Calculated properties

* RuSe2 (space group Pa-3), holes: r2SCAN+SOC (remark: The undoped crystal's own electrons and holes change the coefficient by 10 μV/K or more up to 10¹⁹ per cm³ at 600 K and up to 10²⁰ at 900 K, and the second set's often at heavier doping and lower temperature too. Those values, of which some even have their sign reversed, hang on the gap, and on giving electrons and holes the same relaxation time. r2SCAN usually makes a gap too narrow. HSE06 gives these bands a gap of 1.24 eV) thermopower S with 1e+18 carriers/cm³ at 600 K -236 μV/K, thermopower S with 1e+19 carriers/cm³ at 600 K 458 μV/K, thermopower S with 1e+20 carriers/cm³ at 600 K 463 μV/K, thermopower S with 1e+21 carriers/cm³ at 600 K 272 μV/K
* tetragonal ordered Cd0.75Zn0.25Te (space group I-42m), negative charge carriers (e⁻): r2SCAN+SOC thermopower S with 1e+18 carriers/cm³ at 600 K -290 μV/K, thermopower S with 1e+19 carriers/cm³ at 600 K -122 μV/K
* monoclinic ordered YAgTe0.5Se1.5 (space group Cm), negative charge carriers (e⁻): r2SCAN+SOC thermopower S with 1e+18 carriers/cm³ at 600 K -522 μV/K, thermopower S with 1e+19 carriers/cm³ at 600 K -328 μV/K, thermopower S with 1e+20 carriers/cm³ at 600 K -158 μV/K, thermopower S with 1e+21 carriers/cm³ at 600 K -80 μV/K
* MgAlBO4 (space group Pnma), electrons: HSE06+SOC thermopower S with 1e+18 carriers/cm³ at 600 K -484 μV/K, thermopower S with 1e+19 carriers/cm³ at 600 K -289 μV/K, thermopower S with 1e+20 carriers/cm³ at 600 K -117 μV/K
* fergusonite PrNbO4, p-type transport: r2SCAN+SOC thermopower S with 1e+18 carriers/cm³ at 600 K 770 μV/K, thermopower S with 1e+19 carriers/cm³ at 600 K 572 μV/K, thermopower S with 1e+20 carriers/cm³ at 600 K 374 μV/K, thermopower S with 1e+21 carriers/cm³ at 600 K 186 μV/K
* hexagonal Ga1 La1 Mg1 (space group P-62m), p-type transport: r2SCAN+SOC (remark: The undoped crystal's own electrons and holes change the coefficient by 10 μV/K or more up to 10²⁰ per cm³ at 300 K, up to 10²¹ at 600 K and up to 10²¹ at 900 K, and the second set's often at heavier doping and lower temperature too. Those values, of which some even have their sign reversed, hang on the overlap, and on giving electrons and holes the same relaxation time. r2SCAN can close a real gap. HSE06 gives these bands no gap) thermopower S with 1e+18 carriers/cm³ at 600 K -19 μV/K, thermopower S with 1e+19 carriers/cm³ at 600 K -18 μV/K, thermopower S with 1e+20 carriers/cm³ at 600 K -5 μV/K, thermopower S with 1e+21 carriers/cm³ at 600 K 64 μV/K
* orthorhombic ordered Ba0.5Ca0.5ZrO3 (space group Imm2), p-type transport: r2SCAN+SOC thermopower S with 1e+18 carriers/cm³ at 600 K 806 μV/K, thermopower S with 1e+19 carriers/cm³ at 600 K 607 μV/K, thermopower S with 1e+20 carriers/cm³ at 600 K 409 μV/K, thermopower S with 1e+21 carriers/cm³ at 600 K 216 μV/K
* Pb4Zr3TiO12 (space group P1), holes: r2SCAN+SOC thermopower S with 1e+18 carriers/cm³ at 600 K 664 μV/K, thermopower S with 1e+19 carriers/cm³ at 600 K 466 μV/K, thermopower S with 1e+20 carriers/cm³ at 600 K 272 μV/K, thermopower S with 1e+21 carriers/cm³ at 600 K 90 μV/K
* orthorhombic Ga5 P3 Se3 (space group Pmm2), p-type transport: r2SCAN+SOC (remark: The undoped crystal's own electrons and holes change the coefficient by 10 μV/K or more up to 10¹⁸ per cm³ at 900 K, and the second set's often at heavier doping and lower temperature too. Those values hang on the gap, and on giving electrons and holes the same relaxation time. r2SCAN usually makes a gap too narrow. HSE06 gives these bands a gap of 1.58 eV) thermopower S with 1e+18 carriers/cm³ at 600 K 593 μV/K, thermopower S with 1e+19 carriers/cm³ at 600 K 395 μV/K, thermopower S with 1e+20 carriers/cm³ at 600 K 200 μV/K, thermopower S with 1e+21 carriers/cm³ at 600 K 47 μV/K
* monoclinic Ir1 P1 Sb1 (space group P21/c), negative charge carriers (e⁻): HSE06+SOC thermopower S with 1e+18 carriers/cm³ at 600 K -736 μV/K, thermopower S with 1e+19 carriers/cm³ at 600 K -538 μV/K, thermopower S with 1e+20 carriers/cm³ at 600 K -342 μV/K, thermopower S with 1e+21 carriers/cm³ at 600 K -162 μV/K
* ZrI2 (space group Pmn21), holes: HSE06+SOC thermopower S with 1e+18 carriers/cm³ at 600 K 434 μV/K, thermopower S with 1e+19 carriers/cm³ at 600 K 445 μV/K, thermopower S with 1e+20 carriers/cm³ at 600 K 260 μV/K, thermopower S with 1e+21 carriers/cm³ at 600 K 117 μV/K
* BaWO4-II, negative charge carriers (e⁻): HSE06+SOC (remark: The electrons are so heavy that they may hop rather than move in bands, which the calculation assumes) thermopower S with 1e+18 carriers/cm³ at 600 K -724 μV/K, thermopower S with 1e+19 carriers/cm³ at 600 K -526 μV/K, thermopower S with 1e+20 carriers/cm³ at 600 K -327 μV/K, thermopower S with 1e+21 carriers/cm³ at 600 K -124 μV/K
* monoclinic La1 Nb1 O4 (space group P2/c), negative charge carriers (e⁻): HSE06+SOC thermopower S with 1e+18 carriers/cm³ at 600 K -713 μV/K, thermopower S with 1e+19 carriers/cm³ at 600 K -514 μV/K, thermopower S with 1e+20 carriers/cm³ at 600 K -318 μV/K, thermopower S with 1e+21 carriers/cm³ at 600 K -138 μV/K
* Sb16Se21S3 (space group P-1), holes: r2SCAN+SOC (remark: The undoped crystal's own electrons and holes change the coefficient by 10 μV/K or more up to 10¹⁸ per cm³ at 900 K, and the second set's often at heavier doping and lower temperature too. Those values hang on the gap, and on giving electrons and holes the same relaxation time. r2SCAN usually makes a gap too narrow) thermopower S with 1e+18 carriers/cm³ at 600 K 644 μV/K, thermopower S with 1e+19 carriers/cm³ at 600 K 446 μV/K, thermopower S with 1e+20 carriers/cm³ at 600 K 248 μV/K, thermopower S with 1e+21 carriers/cm³ at 600 K 61 μV/K
* CuPO3 (space group R-3), electrons: r2SCAN+SOC thermopower S with 1e+18 carriers/cm³ at 600 K -576 μV/K, thermopower S with 1e+19 carriers/cm³ at 600 K -379 μV/K, thermopower S with 1e+20 carriers/cm³ at 600 K -190 μV/K, thermopower S with 1e+21 carriers/cm³ at 600 K -45 μV/K
* Ba3Ag2Te4 (space group C2/m), electrons: r2SCAN+SOC thermopower S with 1e+18 carriers/cm³ at 600 K -553 μV/K, thermopower S with 1e+19 carriers/cm³ at 600 K -356 μV/K, thermopower S with 1e+20 carriers/cm³ at 600 K -172 μV/K, thermopower S with 1e+21 carriers/cm³ at 600 K -50 μV/K
* tetragonal Ag1 Bi1 O1 S1 (space group P4/nmm), negative charge carriers (e⁻): r2SCAN+SOC (remark: The undoped crystal's own electrons and holes change the coefficient by 10 μV/K or more up to 10¹⁸ per cm³ at 900 K, and the second set's often at heavier doping and lower temperature too. Those values hang on the gap, and on giving electrons and holes the same relaxation time. r2SCAN usually makes a gap too narrow. HSE06 gives these bands a gap of 1.12 eV) thermopower S with 1e+18 carriers/cm³ at 600 K -428 μV/K, thermopower S with 1e+19 carriers/cm³ at 600 K -242 μV/K, thermopower S with 1e+20 carriers/cm³ at 600 K -104 μV/K
* cristobalite-type BAsO4, negative charge carriers (e⁻): HSE06+SOC thermopower S with 1e+18 carriers/cm³ at 600 K -525 μV/K, thermopower S with 1e+19 carriers/cm³ at 600 K -329 μV/K, thermopower S with 1e+20 carriers/cm³ at 600 K -148 μV/K, thermopower S with 1e+21 carriers/cm³ at 600 K -41 μV/K
* beta-SrCN2 (space group R-3m), p-type transport: r2SCAN+SOC thermopower S with 1e+18 carriers/cm³ at 600 K 710 μV/K, thermopower S with 1e+19 carriers/cm³ at 600 K 512 μV/K, thermopower S with 1e+20 carriers/cm³ at 600 K 318 μV/K, thermopower S with 1e+21 carriers/cm³ at 600 K 151 μV/K
* monoclinic Cr1 La2 O6 (space group C2/c), p-type transport: HSE06+SOC thermopower S with 1e+18 carriers/cm³ at 600 K 825 μV/K, thermopower S with 1e+19 carriers/cm³ at 600 K 627 μV/K, thermopower S with 1e+20 carriers/cm³ at 600 K 428 μV/K, thermopower S with 1e+21 carriers/cm³ at 600 K 229 μV/K
* rhombohedral Bi1 O3 Y1 (space group R3c), negative charge carriers (e⁻): r2SCAN+SOC thermopower S with 1e+18 carriers/cm³ at 600 K -666 μV/K, thermopower S with 1e+19 carriers/cm³ at 600 K -468 μV/K, thermopower S with 1e+20 carriers/cm³ at 600 K -274 μV/K, thermopower S with 1e+21 carriers/cm³ at 600 K -104 μV/K
* Ba2ZrGeO6 (space group Fm-3m), holes: HSE06+SOC thermopower S with 1e+18 carriers/cm³ at 600 K 812 μV/K, thermopower S with 1e+19 carriers/cm³ at 600 K 614 μV/K, thermopower S with 1e+20 carriers/cm³ at 600 K 416 μV/K, thermopower S with 1e+21 carriers/cm³ at 600 K 220 μV/K
* GdFeO3-type BiRhO3, negative charge carriers (e⁻): r2SCAN+SOC (remark: The undoped crystal's own electrons and holes change the coefficient by 10 μV/K or more up to 10¹⁹ per cm³ at 600 K and up to 10²⁰ at 900 K, and the second set's often at heavier doping and lower temperature too. Those values hang on the gap, and on giving electrons and holes the same relaxation time. r2SCAN usually makes a gap too narrow. HSE06 gives these bands a gap of 1.65 eV) thermopower S with 1e+18 carriers/cm³ at 600 K -208 μV/K, thermopower S with 1e+19 carriers/cm³ at 600 K -500 μV/K, thermopower S with 1e+20 carriers/cm³ at 600 K -335 μV/K, thermopower S with 1e+21 carriers/cm³ at 600 K -158 μV/K
* LaAgO2 (space group R-3m), electrons: HSE06+SOC thermopower S with 1e+18 carriers/cm³ at 600 K -668 μV/K, thermopower S with 1e+19 carriers/cm³ at 600 K -470 μV/K, thermopower S with 1e+20 carriers/cm³ at 600 K -276 μV/K, thermopower S with 1e+21 carriers/cm³ at 600 K -109 μV/K
* monoclinic Cl1 H2 O6 Rb1 Se2 Zn1 (space group P2/c), p-type transport: r2SCAN+SOC (remark: The holes are so heavy that they may hop rather than move in bands, which the calculation assumes) thermopower S with 1e+18 carriers/cm³ at 600 K 798 μV/K, thermopower S with 1e+19 carriers/cm³ at 600 K 599 μV/K, thermopower S with 1e+20 carriers/cm³ at 600 K 401 μV/K, thermopower S with 1e+21 carriers/cm³ at 600 K 204 μV/K
* CaSn4Te5 (space group Immm), electrons: HSE06+SOC thermopower S with 1e+18 carriers/cm³ at 600 K -441 μV/K, thermopower S with 1e+19 carriers/cm³ at 600 K -306 μV/K, thermopower S with 1e+20 carriers/cm³ at 600 K -154 μV/K, thermopower S with 1e+21 carriers/cm³ at 600 K -83 μV/K
* cubic inverse perovskite Ca3GeO, p-type transport: HSE06+SOC thermopower S with 1e+18 carriers/cm³ at 600 K 398 μV/K, thermopower S with 1e+19 carriers/cm³ at 600 K 248 μV/K, thermopower S with 1e+20 carriers/cm³ at 600 K 115 μV/K
* monoclinic Bi1 K1 O2 (space group C2/c), negative charge carriers (e⁻): r2SCAN+SOC thermopower S with 1e+18 carriers/cm³ at 600 K -543 μV/K, thermopower S with 1e+19 carriers/cm³ at 600 K -346 μV/K, thermopower S with 1e+20 carriers/cm³ at 600 K -161 μV/K, thermopower S with 1e+21 carriers/cm³ at 600 K -45 μV/K
* cubic C1 Ga1 Sc3 (space group Pm-3m), negative charge carriers (e⁻): HSE06+SOC thermopower S with 1e+18 carriers/cm³ at 600 K -26 μV/K, thermopower S with 1e+19 carriers/cm³ at 600 K -29 μV/K, thermopower S with 1e+20 carriers/cm³ at 600 K -45 μV/K, thermopower S with 1e+21 carriers/cm³ at 600 K -62 μV/K
* wakefieldite-(Nd) (NdVO4), negative charge carriers (e⁻): r2SCAN+SOC thermopower S with 1e+18 carriers/cm³ at 600 K -599 μV/K, thermopower S with 1e+19 carriers/cm³ at 600 K -402 μV/K, thermopower S with 1e+20 carriers/cm³ at 600 K -212 μV/K, thermopower S with 1e+21 carriers/cm³ at 600 K -69 μV/K
* orthorhombic As1 Dy1 S1 (space group Pnma), p-type transport: DFT-HSE06 thermopower S with 1e+18 carriers/cm³ at 600 K -61 μV/K, thermopower S with 1e+19 carriers/cm³ at 600 K -6 μV/K, thermopower S with 1e+20 carriers/cm³ at 600 K 45 μV/K
* monoclinic NaInCr2O8·2H2O (space group C2/m), negative charge carriers (e⁻): HSE06+SOC thermopower S with 1e+18 carriers/cm³ at 600 K -798 μV/K, thermopower S with 1e+19 carriers/cm³ at 600 K -600 μV/K, thermopower S with 1e+20 carriers/cm³ at 600 K -401 μV/K, thermopower S with 1e+21 carriers/cm³ at 600 K -201 μV/K